First-principles data

r²SCAN predicts that hexagonal Ba<sub>3</sub>CrN<sub>3</sub> in P6<sub>3</sub>/m has a vibrational entropy at 50 K of 31.5 J/(mol K), a vibrational entropy at 100 K of 82.6 J/(mol K), a vibrational entropy at 200 K of 161.7 J/(mol K), a vibrational entropy at 298 K of 217.7 J/(mol K), a vibrational entropy at 600 K of 326.9 J/(mol K) and a vibrational entropy at 1000 K of 413.0 J/(mol K).
r²SCAN predicts that BaSO4 in Pnma has a vibrational entropy at 50 K of 16.8 J/(mol K), a vibrational entropy at 100 K of 48.0 J/(mol K), a vibrational entropy at 200 K of 96.6 J/(mol K), a vibrational entropy at 298 K of 133.8 J/(mol K), a vibrational entropy at 600 K of 214.8 J/(mol K) and a vibrational entropy at 1000 K of 284.4 J/(mol K). In experiments on it, the standard entropy is 132 J/(mol K) (298.15 K).
r²SCAN predicts that cubic NiSc<sub>2</sub> in Fd-3m has a vibrational entropy at 50 K of 11.1 J/(mol K), a vibrational entropy at 100 K of 34.8 J/(mol K), a vibrational entropy at 200 K of 75.0 J/(mol K), a vibrational entropy at 298 K of 102.3 J/(mol K), a vibrational entropy at 600 K of 153.0 J/(mol K) and a vibrational entropy at 1000 K of 190.8 J/(mol K).
r²SCAN gives trigonal AgO<sub>6</sub>RuTe in P-31c a vibrational entropy at 50 K of 18.0 J/(mol K), a vibrational entropy at 100 K of 54.0 J/(mol K), a vibrational entropy at 200 K of 124.2 J/(mol K), a vibrational entropy at 298 K of 184.5 J/(mol K), a vibrational entropy at 600 K of 318.6 J/(mol K) and a vibrational entropy at 1000 K of 427.5 J/(mol K).
r²SCAN predicts that monoclinic RuSi (ruthenium monosilicide) in C2/m has a vibrational entropy at 50 K of 2.0 J/(mol K), a vibrational entropy at 100 K of 10.8 J/(mol K), a vibrational entropy at 200 K of 31.8 J/(mol K), a vibrational entropy at 298 K of 48.4 J/(mol K), a vibrational entropy at 600 K of 81.0 J/(mol K) and a vibrational entropy at 1000 K of 106.0 J/(mol K).
r²SCAN predicts that Na2PtH4 in I4/mmm has a vibrational entropy at 50 K of 18.9 J/(mol K), a vibrational entropy at 100 K of 49.7 J/(mol K), a vibrational entropy at 200 K of 99.4 J/(mol K), a vibrational entropy at 298 K of 135.8 J/(mol K), a vibrational entropy at 600 K of 217.7 J/(mol K) and a vibrational entropy at 1000 K of 291.2 J/(mol K).
r²SCAN predicts that CrAsTe in P213 has a vibrational entropy at 50 K of 8.7 J/(mol K), a vibrational entropy at 100 K of 32.1 J/(mol K), a vibrational entropy at 200 K of 72.0 J/(mol K), a vibrational entropy at 298 K of 99.0 J/(mol K), a vibrational entropy at 600 K of 149.7 J/(mol K) and a vibrational entropy at 1000 K of 187.5 J/(mol K).
r2SCAN+rVV10 predicts that monoclinic Pt(NO<sub>3</sub>)<sub>2</sub> (platinum(II) nitrate) in P2<sub>1</sub>/c has a vibrational entropy at 50 K of 16.2 J/(mol K), a vibrational entropy at 100 K of 47.7 J/(mol K), a vibrational entropy at 200 K of 106.2 J/(mol K), a vibrational entropy at 298 K of 153.9 J/(mol K), a vibrational entropy at 600 K of 265.5 J/(mol K) and a vibrational entropy at 1000 K of 366.3 J/(mol K).
r²SCAN gives tetragonal CuORb in I4/mmm a vibrational entropy at 50 K of 16.8 J/(mol K), a vibrational entropy at 100 K of 42.3 J/(mol K), a vibrational entropy at 200 K of 78.6 J/(mol K), a vibrational entropy at 298 K of 103.5 J/(mol K), a vibrational entropy at 600 K of 151.8 J/(mol K) and a vibrational entropy at 1000 K of 189.0 J/(mol K).
r²SCAN gives tetragonal CoNOZn in P4/nmm a vibrational entropy at 50 K of 6.0 J/(mol K), a vibrational entropy at 100 K of 21.2 J/(mol K), a vibrational entropy at 200 K of 54.4 J/(mol K), a vibrational entropy at 298 K of 83.2 J/(mol K), a vibrational entropy at 600 K of 144.0 J/(mol K) and a vibrational entropy at 1000 K of 193.2 J/(mol K).
r²SCAN predicts that Pt5ZnAs in P4/mmm has a vibrational entropy at 50 K of 43.4 J/(mol K), a vibrational entropy at 100 K of 116.9 J/(mol K), a vibrational entropy at 200 K of 220.5 J/(mol K), a vibrational entropy at 298 K of 286.3 J/(mol K), a vibrational entropy at 600 K of 406.0 J/(mol K) and a vibrational entropy at 1000 K of 494.9 J/(mol K).
r²SCAN predicts that tetragonal AgCuF<sub>6</sub>Pd in P4<sub>2</sub>nm has a vibrational entropy at 50 K of 25.2 J/(mol K), a vibrational entropy at 100 K of 79.2 J/(mol K), a vibrational entropy at 200 K of 180.9 J/(mol K), a vibrational entropy at 298 K of 256.5 J/(mol K), a vibrational entropy at 600 K of 404.1 J/(mol K) and a vibrational entropy at 1000 K of 516.6 J/(mol K).
r²SCAN predicts that orthorhombic AsFeP in Pmn2<sub>1</sub> has a vibrational entropy at 50 K of 1.8 J/(mol K), a vibrational entropy at 100 K of 11.4 J/(mol K), a vibrational entropy at 200 K of 39.3 J/(mol K), a vibrational entropy at 298 K of 62.7 J/(mol K), a vibrational entropy at 600 K of 110.7 J/(mol K) and a vibrational entropy at 1000 K of 147.9 J/(mol K).
r²SCAN gives NaZnAs in P4/nmm a vibrational entropy at 50 K of 12.0 J/(mol K), a vibrational entropy at 100 K of 39.6 J/(mol K), a vibrational entropy at 200 K of 82.8 J/(mol K), a vibrational entropy at 298 K of 110.7 J/(mol K), a vibrational entropy at 600 K of 162.0 J/(mol K) and a vibrational entropy at 1000 K of 199.8 J/(mol K).
r2SCAN+U predicts that trigonal AgCoF<sub>6</sub>In in P-31c has a vibrational entropy at 50 K of 35.1 J/(mol K), a vibrational entropy at 100 K of 90.0 J/(mol K), a vibrational entropy at 200 K of 187.2 J/(mol K), a vibrational entropy at 298 K of 261.0 J/(mol K), a vibrational entropy at 600 K of 406.8 J/(mol K) and a vibrational entropy at 1000 K of 518.4 J/(mol K).
r2SCAN+U gives rhombohedral LaNiO<sub>3</sub> in R-3c a vibrational entropy at 50 K of 7.0 J/(mol K), a vibrational entropy at 100 K of 27.0 J/(mol K), a vibrational entropy at 200 K of 72.5 J/(mol K), a vibrational entropy at 298 K of 110.5 J/(mol K), a vibrational entropy at 600 K of 189.0 J/(mol K) and a vibrational entropy at 1000 K of 250.5 J/(mol K).